DFT results

crystal & symmetry & functional & shear modulus G [GPa] & Young's modulus (Y) [GPa] \\
\hline
tolovkite (IrSbS) & - & r2SCAN & 97 & 240 \\
Na3BaNbO5 & C2/m & r2SCAN+rVV10 & 30 & 78 \\
tetragonal γ-LiAlO2 & - & r2SCAN & 54.7 & 139 \\
Ti2VSnB4 & P-6m2 & r2SCAN & 155 & 369 \\